DFT results

Mn5NiPd20I2 (P4mm)
functional: DFT (r2SCAN)
conventional cell volume: 459.8 Å³
number of atoms in the cell: 28

Cd2PbAs4 (Pnma)
functional: DFT (r2SCAN)
cell volume (Z = 4): 757.4 Å³
volume per atom: 27.05 Å³

W3Se2Te4 (P-6m2, hexagonal)
functional: r2SCAN+rVV10
unit-cell volume (Z = 1): 223.3 Å³

ScTiCuGa (P4mm, tetragonal)
functional: MACE-MPA-0 (machine-learned potential)
remark: doubtful: it relaxed to a cell whose proportions differ from the given one's by over 8%
volume of the unit cell: 66.02 Å³
number of formula units Z: 1

VWTiRu (F-43m)
functional: DFT (LDA)
unit cell volume (Z = 4): 221.8 Å³

tetrabromogermane (P-43m, cubic)
functional: r2SCAN+D3(BJ)
unit cell volume (5 atoms): 178.5 Å³
volume per atom: 35.70 Å³

Cs2Hg3Se4 (Ibam, orthorhombic)
functional: r2SCAN+rVV10
volume of the conventional unit cell: 1155 Å³
number of atoms in the cell: 36
volume per atom: 32.07 Å³

LiSr8In14SbSe16S16 (Pm, monoclinic)
functional: HSEsol
unit cell volume (56 atoms): 1498 Å³

MgZnSe2 (P3m1, trigonal)
functional: PBEsol+D3
unit cell volume: 94.72 Å³
number of formula units Z: 1

B1 yttrium(III) nitride
functional: DFT (r2SCAN)
unit cell volume (Z = 4): 117.4 Å³

CsLi2AsBr6 (R-3, rhombohedral)
functional: PET-MAD-S 1.6 (machine-learned potential)
cell volume V (hexagonal axes): 1028 Å³
number of atoms in the cell: 30

La4HfAs5 (I4, tetragonal)
functional: PET-OMat-S (machine-learned potential)
unit-cell volume (20 atoms): 548.5 Å³

1T-tantalum(IV) selenide
functional: DFT (LDA)
unit cell volume (Z = 1): 62.08 Å³

Zn3MoN4 (I-42m)
functional: hybrid DFT (HSE06)
conventional cell volume: 194.4 Å³
number of atoms in the cell: 16

Ag2Mn3F12 (C2, monoclinic)
functional: DFT-PBE
volume of the conventional unit cell (34 atoms): 493.7 Å³
volume per atom: 14.52 Å³

MgScAlO4 (R3m, rhombohedral)
functional: MACE-MPA-0+D3(BJ) (machine-learned potential)
cell volume (hexagonal axes, 21 atoms): 238.5 Å³

HgZr3N2 (P-6m2, hexagonal)
functional: DFT (r2SCAN)
cell volume V (Z = 1): 93.00 Å³

HgH10C6O2 (P21/c, monoclinic)
functional: r2SCAN+rVV10
volume of the conventional unit cell: 714.4 Å³
number of atoms in the cell: 76

mercuric peroxide (C2/m, monoclinic)
functional: r2SCAN+rVV10
unit cell volume: 85.38 Å³
number of atoms in the cell: 6

Ti5Ir (Cmmm, orthorhombic)
functional: DFT-PBEsol
volume of the conventional unit cell: 186.2 Å³
number of atoms in the cell: 12

ordered Pt2Al0.5Ga0.5 (Pmc21, orthorhombic)
functional: SevenNet-l3i5 (machine-learned potential)
cell volume (12 atoms): 182.9 Å³

CdCl3 (C2)
functional: hybrid DFT (HSE06)
volume of the unit cell (16 atoms): 562.5 Å³

Al3N2P (P3m1, trigonal)
functional: rev-vdW-DF2
volume of the conventional unit cell: 80.83 Å³
number of formula units Z: 1
volume per atom: 13.47 Å³

cubic perovskite silver tantalate
functional: B3LYP
unit-cell volume (Z = 1): 63.54 Å³
volume per atom: 12.71 Å³

BV2 (P-3m1)
functional: DFT (r2SCAN)
unit cell volume: 33.94 Å³
number of formula units Z: 1

Nb3MoAs6 (Cm, monoclinic)
functional: DFT-PBEsol
volume of the conventional unit cell: 360.7 Å³
number of formula units Z: 2
volume per atom: 18.04 Å³

BeZn3S4 (R3m, rhombohedral)
functional: DFT-PBEsol
volume of the unit cell (hexagonal axes): 430.1 Å³
number of formula units Z: 3

In4SiS3 (Cmmm)
functional: r2SCAN+D4
unit cell volume: 347.4 Å³
number of atoms in the cell: 16

SrCaTiSnO6 (Pmmm)
functional: rigid-ion Morse (force field)
unit cell volume (10 atoms): 124.5 Å³

Zr21S8 (I4/m, tetragonal)
functional: DFT (r2SCAN)
unit cell volume: 1148 Å³
number of atoms in the cell: 58

Sr8InN4 (R-3m, rhombohedral)
functional: DFT (r2SCAN)
unit cell volume (hexagonal axes, Z = 3): 1222 Å³

Hg3S2Se (C2, monoclinic)
functional: BEEF-vdW
unit cell volume: 349.8 Å³
number of formula units Z: 2